First-principles data

* TiLiO₂ [Fddd, #70]: r2SCAN+U largest atomic moment 0.65 μB, magnetisation 0.00 T, lead of parallel spins over the best other order -33 meV per magnetic atom
* ordered Ga₀.₅Al₀.₅N [P3m1, #156]: GGA-PBE hole mass (harmonic mean over directions) 0.675 m_e